First-principles data

PET-OMat-S (machine-learned potential) run on CoAg6Al [P4/mmm] (remark: not the ground state) finished: unit-cell volume = 133.8 Å³, number of atoms in the cell = 8, volume per atom = 16.72 Å³
CHGNet 0.3.0 (machine-learned potential) run on ZnSnN2 [P3m1] finished: volume of the conventional unit cell = 56.32 Å³, number of formula units Z = 1
MACE-MPA-0 (machine-learned potential) run on BaSr₃CaTe₅ [Cm, monoclinic] finished: volume of the conventional unit cell = 762.3 Å³, number of atoms in the cell = 20
PBE+D3(BJ) run on Mg3ZnO4 [I4/mmm] finished: cell volume V = 235.2 Å³, number of formula units Z = 2
DFT (PBEsol) run on MnCoPd3Ni3 [P-4m2] finished: unit-cell volume = 99.20 Å³, number of formula units Z = 1
optB88-vdW run on Mg₂PtPd [P4/mmm, tetragonal] finished: unit cell volume = 63.99 Å³, number of atoms in the cell = 4
PBE0 run on Ba₇Ca₈Cu(O₂)₁₆ [P1, triclinic] finished: volume of the unit cell = 716.2 Å³, number of formula units Z = 1
r2SCAN+rVV10 run on CuS (copper(II) sulfide) [R3̄m, rhombohedral] finished: unit-cell volume (hexagonal axes) = 204.2 Å³, number of formula units Z = 6
HSE06+D3(BJ) run on NbTe₃Se₈ [C2/m, monoclinic] finished: volume of the unit cell (Z = 2) = 592.4 Å³, volume per atom = 24.68 Å³
DFT (PBEsol) run on NbZr₃SnO₁₀ [R3m, rhombohedral] finished: unit cell volume (hexagonal axes, Z = 3) = 491.1 Å³
r2SCAN+rVV10 run on SrGaPO [R3m, rhombohedral] finished: cell volume V (hexagonal axes, Z = 3) = 235.9 Å³
LAK run on Hf [Fm-3m] finished: unit cell volume = 94.40 Å³, number of atoms in the cell = 4
WC run on MoFe₂Al [Fm3̄m, cubic] (remark: not the ground state) finished: conventional cell volume = 195.5 Å³, number of formula units Z = 4
DFT (r2SCAN) run on CaFe₄Si₆ [I4̄2m, tetragonal] finished: unit cell volume = 306.7 Å³, number of formula units Z = 2
r2SCAN+SOC run on Tl2CdGeS4 [I-42m] finished: cell volume (Z = 2) = 401.8 Å³
TPSS run on MoReSi [P6̄2m, hexagonal] finished: unit cell volume (Z = 3) = 127.1 Å³